crystal; space group; method; remark; total magnetic moment [μB per formula unit]
TlDyS₂; R3̄m; r2SCAN+rVV10; 4f moments left out; 0.00
Na2GeS3; Cmc21; r2SCAN+rVV10; -; 0.00
KCuCl2; I-42d; DFT-PBE; -; 0.00
ZrNi2P2; I4/mmm; DFT-r2SCAN; -; 0.00
Cs4SiBr3; P-42m; DFT-r2SCAN; -; 0.00
CsCl-type OsAl; -; DFT-PBE; -; 0.00
Fe2Ni2O; Cmmm; DFT-PBEsol; another spin order may be lower; 7.45
Zr₅Al₂C₆; P3̄m1; DFT-PBE; -; 0.00
TiCo2Ni; P4/mmm; DFT-PBEsol; -; 1.57
Na₂MoO₄; Fd3̄m; r2SCAN+U; -; 0.00
La₂FeTe₄; P2₁/m; r2SCAN+rVV10; the magnetic order is undecided; 2.92
CoNiP; F4̄3m; DFT-r2SCAN; -; 0.00